Calculations on Sr2ZnUO6 (P21/c) with r²SCAN shifted to the HSE06 gap yield a refractive index at 589 nm at 12° to the c axis of 2.05, a refractive index n along [010] at λ = 589 nm of 2.05 and a real part of the refractive index at 589 nm with the electric field 23° off the a axis of 2.06.

With DFT (PBEsol), we obtain for TaVCr (P4122) a shear modulus G of 97 GPa and an E-modulus of 256 GPa.

Calculations on the Ta-Ti compound Ta2Ti (I4/mmm) with DFT-LDA yield a mean atomic volume of 17 Å3/atom.

With DFT (r2SCAN), we obtain for amorphous AlSiCaOxNy (Al:Si:Ca = 60:24:16, O:N = 83:17) (remark: a learned potential made the glass) a dielectric constant κ (static) of 9.54.